Calculated properties

DFT (PBEsol) run on Co3Pt2NiSi3 (P3m1) finished: unit cell volume (9 atoms) = 116.8 Å³
r2SCAN meta-GGA run on HoAl3 (Pm-3m) finished: unit cell volume = 75.08 Å³, number of atoms in the cell = 4, volume per atom = 18.77 Å³